Crystal, Space group, System, Method, Surface electron affinity (EA) [eV]
C₃₄H₁₈O₂₀Sr₅ (001) surface, "P1̄, #2", "top layer 2 H, then a half layer of H, 2 C and 2 C, from the bulk band edges", HSE06, 1.58
Al₂SrS₄ (010) surface, "Fddd, #70", "top layer a half layer of Sr, then S, from the bulk band edges", HSE06, 1.84
Y₃Si₆N₁₁ (100) surface, "P4bm, #100", "top layer N, then Si, from the bulk band edges", r2SCAN, 1.69
SrTi2O5, Cmcm, "(010) surface, ending in 2 O over Sr, from the bulk band edges", r2SCAN, 3.29
SnAu₂SrSe₄ (010) surface, "I222, #23", 19.7 Å film, r2SCAN, 4.17
YVO4, I41/amd, "(100) surface, ending in O over YVO2, from the bulk band edges", r2SCAN, 4.60
BaSe3, P-421m, "(001) surface, ending in 2 Se over Se, from the bulk band edges", r2SCAN+rVV10, 4.74
PbGaO₄B (100) surface, "Pnma, #62", "top layer O (out of 3 O), then B, 2 O (out of 3 O) and O, from the bulk band edges", HSE06, 3.40